Computed values

Calculations on Sr2AgGa3Ge4 (P-4m2) with r2SCAN meta-GGA yield an energy above hull of 64 meV/atom, a cohesive energy of 3.40 eV/atom, a states at Fermi level of 0.29 per eV per atom, an unenhanced Sommerfeld coefficient of 6.8 mJ/(mol K²) and a density of 5.99 g/cm³.
With r2SCAN+U, we obtain for Zn2CrO4 (Imma) an energy above hull of 64 meV/atom, a states at Fermi level of 0.17 per eV per atom, an unenhanced Sommerfeld coefficient of 2.80 mJ/(mol K²) and a density of 5.63 g/cm³.
Calculations on ZnInAl (Pm) with r2SCAN meta-GGA yield an energy above hull of 74 meV/atom, a cohesive energy of 2.42 eV/atom, a states at Fermi level of 0.30 per eV per atom, an unenhanced Sommerfeld coefficient of 2.10 mJ/(mol K²) and a density of 5.68 g/cm³.
With r2SCAN meta-GGA, we obtain for YMn2Si2C (P4/mmm) an energy above hull of 68 meV/atom, a cohesive energy of 5.05 eV/atom, a states at Fermi level of 0.33 per eV per atom, an unenhanced Sommerfeld coefficient of 4.62 mJ/(mol K²) and a density of 5.37 g/cm³.
Calculations on YMg2P2 (P-3m1) with r2SCAN meta-GGA yield an energy above hull of 77 meV/atom, a cohesive energy of 3.95 eV/atom, a states at Fermi level of 0.28 per eV per atom, an unenhanced Sommerfeld coefficient of 3.35 mJ/(mol K²) and a density of 3.24 g/cm³.
Calculations on BaAu2Zn2 (P4/nmm) with r2SCAN meta-GGA yield an energy above hull of 14 meV/atom, a cohesive energy of 2.91 eV/atom, a states at Fermi level of 0.39 per eV per atom, an unenhanced Sommerfeld coefficient of 4.65 mJ/(mol K²), a density of 9.69 g/cm³ and a formation energy with spin-orbit coupling of -0.551 eV/atom.
With r2SCAN meta-GGA, we obtain for KMn5Se8 (C2/m) an energy above hull of 16 meV/atom, a cohesive energy of 3.52 eV/atom, a states at Fermi level of 0.43 per eV per atom, an unenhanced Sommerfeld coefficient of 14.3 mJ/(mol K²) and a density of 5.01 g/cm³.
Calculations on NbCr2Pt8 (Immm) with r2SCAN meta-GGA yield an energy above hull of 84 meV/atom, a cohesive energy of 5.77 eV/atom, a states at Fermi level of 0.43 per eV per atom, an unenhanced Sommerfeld coefficient of 11.1 mJ/(mol K²), a density of 16.74 g/cm³ and a formation energy with spin-orbit coupling of -0.395 eV/atom.
With r2SCAN meta-GGA, we obtain for Pt3Ag5 (R-3m) an energy above hull of 16 meV/atom, a cohesive energy of 3.97 eV/atom, a states at Fermi level of 0.40 per eV per atom, an unenhanced Sommerfeld coefficient of 7.44 mJ/(mol K²), a density of 14.33 g/cm³ and a formation energy with spin-orbit coupling of -0.034 eV/atom.
Calculations on Sc6VBi2 (P-62m) with r2SCAN meta-GGA yield an energy above hull of 14 meV/atom, a cohesive energy of 4.14 eV/atom, a states at Fermi level of 0.60 per eV per atom, an unenhanced Sommerfeld coefficient of 12.69 mJ/(mol K²), a density of 5.71 g/cm³ and a formation energy with spin-orbit coupling of -0.406 eV/atom.
With r2SCAN meta-GGA, we obtain for Sc3Cu4Sn2Si2 (Immm) an energy above hull of 60 meV/atom, a cohesive energy of 4.47 eV/atom, a states at Fermi level of 0.19 per eV per atom, an unenhanced Sommerfeld coefficient of 5.0 mJ/(mol K²), a density of 6.14 g/cm³ and a formation energy with spin-orbit coupling of -0.515 eV/atom.
Calculations on Hf3NbMn8 (P3m1) with r2SCAN meta-GGA yield an energy above hull of 0.0 meV/atom, a cohesive energy of 4.44 eV/atom, a states at Fermi level of 0.52 per eV per atom, an unenhanced Sommerfeld coefficient of 14.6 mJ/(mol K²), a density of 9.47 g/cm³ and a formation energy with spin-orbit coupling of -0.162 eV/atom.